SiGeC₃ [#8]
functional: GGA-PBEsol
cell volume: 202.7 Å³
number of atoms in the cell: 20

CoGe2 [Fm-3m]
functional: r²SCAN
cell volume: 175.3 Å³
number of formula units Z: 4
volume per atom: 14.61 Å³

TiS₂ [#164]
functional: DFT-LDA
cell volume (3 atoms): 51.78 Å³

rhombohedral LaOF [#166]
functional: GGA-PBE
cell volume (hexagonal axes, Z = 6): 290.8 Å³
volume per atom: 16.15 Å³

Sn₃Ge₂O₁₀ [#14]
functional: r²SCAN
cell volume: 323.7 Å³
number of formula units Z: 2

NbCoMo₄ [#35]
functional: r²SCAN
cell volume (12 atoms): 180.7 Å³

CoIrPt₄Al₈ [#12]
functional: r²SCAN
cell volume: 416.3 Å³
number of formula units Z: 2
volume per atom: 14.87 Å³

ZrNbAl4 [F-43m]
functional: optB86b-vdW
cell volume (Z = 4): 399.6 Å³

In₃GaSe₄ [#121]
functional: PET-OMAD-S (machine-learned potential)
cell volume: 408.4 Å³
number of formula units Z: 2

Ag
functional: PBE+D3(BJ)
cell volume (4 atoms): 67.36 Å³

MgSe [#160]
functional: DFT-LDA
cell volume (hexagonal axes, 18 atoms): 456.2 Å³

RbMgBO₃ [#198]
functional: HSE
cell volume: 336.5 Å³
number of formula units Z: 4

PtIr₂NiSi₄ [#6]
functional: GGA-PBEsol
cell volume: 110.5 Å³
number of formula units Z: 1

Ga₂S₃ [#167]
functional: DFT-LDA
cell volume (hexagonal axes, 30 atoms): 528.6 Å³

Ti₂PtPdSi₂ [#31]
functional: r²SCAN
cell volume: 176.9 Å³
number of atoms in the cell: 12

L21 TaRu₂Al
functional: r²SCAN
cell volume: 232.8 Å³
number of formula units Z: 4

trigonal Se [#152]
functional: r2SCAN+D3(BJ)
cell volume: 80.40 Å³
number of atoms in the cell: 3
volume per atom: 26.80 Å³

CaZn3O4 [Cm]
functional: SevenNet-0+D3(BJ) (machine-learned potential)
cell volume: 213.5 Å³
number of atoms in the cell: 16

Mg₃CdS₄ [#115]
functional: PBE0-1/3
cell volume: 185.6 Å³
number of formula units Z: 1

TaPt₂Te₆ [#12]
functional: r2SCAN+D3(BJ)
cell volume: 482.9 Å³
number of atoms in the cell: 18

B₃PAsSb [#156]
functional: GGA-PBE
cell volume: 88.02 Å³
number of atoms in the cell: 6

CoAuTe₄ [#14]
functional: GGA-PBE
cell volume: 298.9 Å³
number of formula units Z: 2
volume per atom: 24.91 Å³

MgCd3S4 [R3m]
functional: GGA-PBEsol
cell volume (hexagonal axes, 24 atoms): 579.8 Å³

Pt₃Mg₂Cu [#164]
functional: HSEsol
cell volume: 88.80 Å³
number of formula units Z: 1